HSE06 hybrid DFT predicts that TaRuIrAl (Pmmm) has a unit cell volume (4 atoms) of 58.78 Å³.

PBE+D3(BJ) gives orthorhombic BaCl2 (Pnma) a cell volume (12 atoms) of 349.7 Å³ and a volume per atom of 29.15 Å³.

r²SCAN+rVV10 gives orthorhombic InLiSe2 (Ibam) a unit cell volume of 386.1 Å³ and a number of formula units Z of 4.

PBEsol+D3 predicts that CuAu-ordered Ga2AsP has a unit cell volume of 85.65 Å³, a number of formula units Z of 1 and a volume per atom of 21.41 Å³.